First-principles data

| crystal | space group | case | functional | remark | result |
|---|---|---|---|---|---|
| Ta$_{2}$AlC MAX phase | - | - | AM05 | - | density of states within about 0.2 eV of the Fermi energy 0.336 states/eV per atom |
| Ni3Sn-type La$_{3}$Al | - | - | DFT-r2SCAN | - | unscreened plasma frequency 3.53 eV; RMS Fermi velocity 3.60 ×10⁵ m/s; ρ$_{0λ}$ product 15.1 ×10⁻¹⁶ Ω m²; plasma frequency along the direction where it is lowest 2.96 eV; Drude plasma energy (maximum over directions) 3.78 eV; resistivity–mean free path product along the best axis 13.2 ×10⁻¹⁶ Ω m² |
| Mg$_{2}$Ga$_{2}$S$_{5}$ | P$\bar{3}$m1 | - | rVV10 | - | ΔE$_{f}$ -1.16 eV atom⁻¹ |
| SrLa$_{2}$ThN$_{4}$ | Fmm2 | - | DFT-r2SCAN | - | absolute value of the nuclear quadrupole coupling constant of lanthanum 12.9 MHz; highest La NQR frequency 2.58 MHz; principal EFG component V$_{zz}$ at the Th site -36.5 ×10²¹ V/m²; quadrupole asymmetry parameter for thorium 0.17; absolute value of the nuclear quadrupole coupling constant of thorium 2743 MHz; highest Th NQR frequency 818 MHz |
| Rh$_{2}$CuGa | P4/mmm | - | DFT-r2SCAN | - | theoretical energy gap 0.00 eV |
| PtSr gate electrode on amorphous SiO$_{2}$ | - | - | DFT-r2SCAN | a learned potential made the glass | Φ$_{m}$,eff 3.05 eV; electrode work function (WF) after interface cleavage 2.41 eV; rigid work of separation 1.96 J/m^2 |
| molybdenum trioxide (MoO$_{3}$) | P6$_{3}$/m | O vacancy defect, site 6h at 0.01 0.28 0.25 | r2SCAN with HSE06 band edges | further charges may be stable | E$_{ZPL}$ (hole capture, initial charge +1) 1.97 eV; reorganization energy for hole capture by the q = +1 defect 0.90 eV; mean phonon energy E$_{ph}$ for capture of a hole by the +1 charge state 89 meV; lower bound on the HR factor for hole capture at charge +1 10.1; classical barrier ΔE$_{b}$ for non-radiative hole capture in the +1 charge state 0.32 eV; PL peak position for radiative hole capture by the +1 charge state 1.07 eV |
| LaRuZn$_{2}$ | C2/c | - | DFT-r2SCAN | - | ρλ figure of merit along the worst transport axis 30.3 ×10⁻¹⁶ Ω m² |
| Cd4ZnSe5 | R3m | - | r2SCAN+rVV10 and r2SCAN | signs depend on the cell's orientation | piezo constant e15 -0.12 C/m²; piezo constant e22 -0.13 C/m²; piezo constant e31 -0.12 C/m²; piezo constant e33 0.20 C/m² |
| NaCrO(PO$_{4}$) | C2/c | - | DFT-HSE06 | - | theoretical lowest direct bandgap 1.60 eV |
| Ni$_{3}$Pt$_{2}$Ga$_{8}$ | Cmmm | - | DFT-r2SCAN | - | theoretical band gap including spin-orbit coupling 0.00 eV |
| ZnBeSn$_{2}$N$_{4}$ | I$\bar{4}$ | - | DFT-r2SCAN | - | bulk modulus B$_{0}$ 160 GPa |
| tetragonal RbK2WS4 | I-42m | - | MS-B86bl | - | density of states within about 0.4 eV of the Fermi energy 0.592 states/eV per atom |
| Ce$_{2}$CoRu$_{3}$ | R$\bar{3}$m | - | DFT-r2SCAN | - | Bader volume averaged over Ce sites 18.1 Å3; Bader volume averaged over Co sites 12.8 Å3; Bader volume averaged over Ru sites 18.0 Å3 |
| SnMg$_{7}$S$_{6}$Se$_{2}$ | P3m1 | - | DFT-HSE06 | - | mean atomic volume 24.7 Å³ per atom |
| amorphous SiO$_{2}$-CaO (molar ratio 90:10) | - | - | r2SCAN+rVV10 | a learned potential made the glass; the cells have voids | Born effective charge averaged over Ca atoms 2.29 e; Born effective charge averaged over O atoms -1.63 e; Born effective charge averaged over Si atoms 3.18 e |
| Sc$_{5}$Te$_{3}$ | P6$_{3}$/mcm | - | DFT-HSE06 | - | magnitude of the largest Sc magnetic moment within atomic spheres 0.23 Bohr magnetons |
| ZrGeSeS$_{3}$ | Cmc2$_{1}$ | - | r2SCAN+rVV10 | - | absolute value of the nuclear quadrupole coupling constant of germanium 65.2 MHz; highest Ge NQR frequency 10.9 MHz; principal EFG component V$_{zz}$ at the Se site 17.3 ×10²¹ V/m²; quadrupole asymmetry parameter for selenium 0.02 |
| ferroelectric lithium niobate | - | Nb 3d level, reference: niobium, in space group 229 | DFT-r2SCAN | - | binding energy relative to the valence band maximum 204.35 eV; core-level shift 2.05 eV; initial-state shift 0.20 eV; screening correction to the initial-state core-level shift 1.85 eV |
| HfGeTe | P4/nmm | - | DFT-HSE06 | - | theoretical energy gap 0.00 eV |
| SrPd(SO$_{4}$)$_{2}$ | R$\bar{3}$ | - | r2SCAN shifted to the HSE06 gap | - | index of refraction at 589 nm for light polarized perpendicular to the c-axis 1.81; refractive index n$_{c}$ at 589 nm 1.80 |
| ordered GeSe$_{1.5}$S$_{0.5}$ | Cm | - | r2SCAN+rVV10 and r2SCAN | - | electron Fröhlich parameter α$_{e}$ 0.543; binding energy of the electron polaron 19 meV; effective mass of the electron polaron 0.56 m_e; Fröhlich coupling constant α for holes 0.961; hole polaron binding energy 34 meV; polaron-renormalized hole effective mass 1.9 m_e |
| MnNiTe$_{4}$ | P2/m | - | rVV10 | - | mean atomic volume 25.3 Å³ per atom |
| Mg$_{3}$Sn$_{4}$ | R$\bar{3}$m | - | DFT-r2SCAN | elastically unstable | density 5.14 g/cm^3 |
| ordered La$_{4}$Sn$_{0.5}$Ge$_{2.5}$ | I$\bar{4}$ | - | DFT-r2SCAN | - | number of electrons in occupied 5d states per La atom 2.0; E$_{F}$-referenced center of mass of the occupied La 5d partial DOS -1.83 eV; number of electrons in occupied 4f states per La atom 0.1; E$_{F}$-referenced center of mass of the occupied La 4f partial DOS -1.14 eV; number of electrons in occupied 5s states per Sn atom 1.3; E$_{F}$-referenced center of mass of the occupied Sn 5s partial DOS -6.84 eV |
| MgHgZn$_{2}$Se$_{4}$ | I$\bar{4}$ | - | DFT-PBEsol | - | ΔE$_{f}$ -0.68 eV atom⁻¹ |
| crystalline Nb$_{3}$TaC$_{4}$ gate electrode on amorphous HfSiO$_{4}$, interfacial oxygen 7 nm⁻² | - | - | DFT-r2SCAN | a learned potential made the glass; this method failed its lab check | Φ$_{m}$,eff 4.569 eV |
| Np$_{2}$Tc$_{3}$Ge$_{4}$ | P2$_{1}$/c | - | DFT-r2SCAN | - | unscreened plasma frequency 1.56 eV; RMS Fermi velocity 1.73 ×10⁵ m/s; ρ$_{0λ}$ product 38.3 ×10⁻¹⁶ Ω m²; plasma frequency along the direction where it is lowest 1.35 eV; Drude plasma energy (maximum over directions) 1.75 eV; resistivity–mean free path product along the best axis 34.1 ×10⁻¹⁶ Ω m² |
| MgCr$_{2}$O$_{6}$ | Amm2 | - | r2SCAN+U and HSE06 | signs depend on the cell's orientation | piezo constant e15 -0.04 C/m²; piezo constant e24 -0.14 C/m²; piezo constant e31 0.03 C/m²; piezo constant e32 -0.19 C/m²; piezo constant e33 0.31 C/m² |
| Ba3U2O7 | C2 | - | r2SCAN+U | - | conduction-band effective mass 1.10 m_e |
| amorphous Ta$_{2}$O$_{5}$-SiO$_{2}$-PbO (molar ratio 52.7:32.1:15.3) | - | - | r2SCAN+rVV10 | a learned potential made the glass | minimum thermal conductivity κ$_{min}$ at room temperature from the Cahill model 0.70 W/(m K); high-temperature limit of the Cahill-Pohl minimum thermal conductivity 0.75 W/(m K); longitudinal acoustic velocity 3.72 km s⁻¹; transverse elastic wave velocity 2.16 km s⁻¹ |
| Mn$_{2}$Si$_{2}$O$_{7}$ | Cmcm | - | r2SCAN+U | - | d$_{NN}$(Si–O) 1.57 Å; d$_{NN}$(Mn–O) 1.83 Å |